DFT results

MoAg [R-3m] / r2SCAN / density: 10.39 g/cm^3 / mean distance to the closest neighbouring atom: 2.756 Å / lattice parameter along the a axis: 2.756 Å / c-axis length: 14.86 Å / minimum nearest-neighbour distance for Mo: 2.756 Å
Sc3BiSe2 [Immm] / r2SCAN / density: 6.117 g/cm^3 / mean distance to the closest neighbouring atom: 2.758 Å / lattice parameter along the a axis: 3.987 Å / lattice constant b: 5.703 Å / c-axis length: 11.98 Å / average of the 6 shortest interatomic distances from the Se site: 2.793 Å